First-principles data

Sc$_{3}$Ag$_{2}$Zn (#123) was studied in DFT (PBEsol), where its unit-cell volume (Z = 1) equals 113.3 Å³.
VGeSn (#43) was studied in AM05, where its unit-cell volume (24 atoms) equals 407.4 Å³.
Zr3AlC (Cmcm) was studied in DFT (r2SCAN), where its unit-cell volume equals 364.0 Å³ and its number of atoms in the cell equals 20.
Within PBEsol+SOC, Mo2AsP (P-6m2) is found to have a unit-cell volume (4 atoms) of 59.77 Å³ and a volume per atom of 14.94 Å³.
KLiS (#129) was studied in PET-OMAD-S (machine-learned potential), where its unit-cell volume (Z = 2) equals 125.9 Å³ and its volume per atom equals 20.98 Å³.
Within PET-OMat-S (machine-learned potential), Ru$_{2}$Cu$_{7}$Al$_{3}$ (#119) is found to have a unit-cell volume (24 atoms) of 306.2 Å³.
chalcostibite copper antimony disulfide was studied in SCAN, where its unit-cell volume (Z = 4) equals 333.8 Å³ and its volume per atom equals 20.86 Å³.
TiPdZn$_{2}$ (#225) was studied in MACE-MPA-0 (machine-learned potential), where its unit-cell volume equals 236.7 Å³ and its number of formula units Z equals 4.
Zn$_{3}$InSe$_{3}$S (#123) was studied in DFT-LDA, where its unit-cell volume (8 atoms) equals 150.1 Å³ and its volume per atom equals 18.76 Å³.
MnNiP (#189) was studied in SevenNet-l3i5 (machine-learned potential), where its unit-cell volume (9 atoms) equals 102.6 Å³.
Within r²SCAN+rVV10, Ba$_{2}$MgH$_{6}$ (#186) is found to have a unit-cell volume (18 atoms) of 253.6 Å³ and a volume per atom of 14.09 Å³.
C15 CaPd$_{2}$ was studied in PET-MAD-S 1.6 (machine-learned potential), where its unit-cell volume equals 455.2 Å³ and its number of atoms in the cell equals 24.